Formula; Space group; Functional; Result
HfTiNbPb; P4mm, No. 99; PET-MAD-S 1.6 (machine-learned potential); "unit cell volume (Z = 1) 80.38 Å³; volume per atom 20.10 Å³"
Ba3N; Cmme; DFT (PBEsol); "unit cell volume 632.2 Å³; number of formula units Z 4"
Y₂CuO₄; I4/mmm, No. 139; MACE-MPA-0 (machine-learned potential); "cell volume V 178.4 Å³; number of formula units Z 2"
NbIrZn; P6̄m2, No. 187; HISS; conventional cell volume (3 atoms) 45.00 Å³
bismuth oxyiodate; Pca2₁, No. 29; MS2; volume of the conventional unit cell (Z = 4) 356.4 Å³
NaTbS₂; R3̄m, No. 166; HSE06 hybrid DFT; unit cell volume (hexagonal axes, 12 atoms) 275.8 Å³
La3Rh2NiSn3; P-62m; DFT (PBEsol); volume of the unit cell (9 atoms) 196.9 Å³
Rb₂Ba₃Sr₃; R3m, No. 160; DFT (PBE); "cell volume V (hexagonal axes) 1562 Å³; number of formula units Z 3"